formula  space group  theory  estimated Ce³⁺ 5d→4f emission energy [eV]
CaLa5Si12ON21  Cm  an estimate of Ce³⁺'s light (r2SCAN+U ΔSCF and a learned potential's force constants, scaled to measurement)  2.35